Simulation summary

Calculations on Al<sub>6</sub>Cu<sub>5</sub>Pt (Immm, No. 71) with r2SCAN yield a unit-cell volume of 315.8 Å³ and a number of atoms in the cell of 24. Calculations on Al<sub>3</sub>BN<sub>2</sub>Sb<sub>2</sub> (P3m1, No. 156) with HISS yield a unit-cell volume (8 atoms) of 130.3 Å³. With PBE, we obtain for Hf2Cr3Ir (P63/mmc) a unit-cell volume of 182.5 Å³ and a number of atoms in the cell of 12. Calculations on VNb<sub>5</sub> (C2/m, No. 12) with PET-MAD-S 1.6 (machine-learned potential) yield a unit-cell volume of 209.8 Å³, a number of atoms in the cell of 12 and a volume per atom of 17.48 Å³. Calculations on UNaKCsCl<sub>6</sub> (F-43m, No. 216) with PET-OMat-S+D3(BJ) (machine-learned potential) yield a unit-cell volume of 1271 Å³, a number of atoms in the cell of 40 and a volume per atom of 31.78 Å³. Calculations on CrLiK<sub>2</sub>F<sub>6</sub> (Fm-3m, No. 225) with r2SCAN+U yield a unit-cell volume (Z = 4) of 500.8 Å³ and a volume per atom of 12.52 Å³. With PBEsol, we obtain for CoHfGe (P4/nmm, No. 129) a unit-cell volume of 89.72 Å³, a number of formula units Z of 2 and a volume per atom of 14.95 Å³. With PBEsol, we obtain for elemental tantalum (Im-3m, No. 229) a unit-cell volume of 35.39 Å³ and a number of atoms in the cell of 2.